First-principles data

* Li2InAlSeS3 (P1, triclinic): r2SCAN unit-cell volume 176.7 Å³, number of atoms in the cell 8